Within r2SCAN meta-GGA, Ni4HoAs2 (space group P42/mnm) is found to have a volume-specific absorption cross-section σ_abs/V of a small sphere in H₂O (400–700 nm) of 21 μm²/μm³ and a volume-specific absorption cross-section σ_abs/V of a small sphere in H₂O (700–1350 nm) of 6.6 μm²/μm³.

Within r²SCAN+rVV10, SnBi2Te4 (space group R-3m) is found to have a minimum Bi–Te interatomic distance of 3.06 angstrom and a minimum Sn–Te interatomic distance of 3.15 angstrom.

SnCaSi2O7 (space group C2) was studied in DFT (PBEsol), where its lowest zone-center optical phonon frequency (negative if imaginary) equals 89.39 cm-1, its average ε_∞ equals 3.295 and its orientationally averaged refractive index in the long-wavelength limit equals 1.815.

Within r²SCAN+rVV10, Ba3GeO (space group I4/mcm) is found to have an EFG tensor eigenvalue V_zz for Ge of -2.54 ×10²¹ V/m², an EFG asymmetry (Ge) of 0.00, an unsigned quadrupole coupling constant (QCC) of Ge of 12.1 MHz, a Ge NQR frequency ν_NQR (highest line) of 2.01 MHz, an EFG tensor eigenvalue V_zz for O of -0.67 ×10²¹ V/m² and an EFG asymmetry (O) of 0.00.

Negative charge carriers (e⁻) in silver tetrachloropalladate (space group Cmce) was studied in HSE06+SOC, where its maximum PF/τ at room temperature equals 9.2 ×10¹⁰ W/(m K² s), its maximum PF/τ at 600 K equals 9.1 ×10¹⁰ W/(m K² s) and its maximum PF/τ at 900 K equals 7.2 ×10¹⁰ W/(m K² s).

Within r2SCAN meta-GGA, Pt4MgScSi2 (space group Amm2) is found to have a DOS at E_F with SOC of 0.29 per eV per atom and an E_coh (SOC) of 5.43 eV/atom.

indium(III) selenide (space group P-3m1) was studied in r²SCAN+rVV10, where its elastic constant C11 equals 102 GPa, its elastic constant C12 equals 34.6 GPa, its elastic constant C13 equals 14.3 GPa, its elastic constant C33 equals 36.6 GPa, its elastic constant C44 equals 9.0 GPa and its elastic constant C14 equals 3.7 GPa.

Within r²SCAN+rVV10, Pd2CoTe6 (space group C2/m) is found to have an unsigned quadrupole coupling constant (QCC) of Pd of 36.5 MHz and a Pd NQR frequency ν_NQR (highest line) of 10.8 MHz.